First-principles data

Compound, Symmetry, Theory, Calculated band gap [eV]
SrO2, "I4/mmm, No. 139", PBE0, 5.3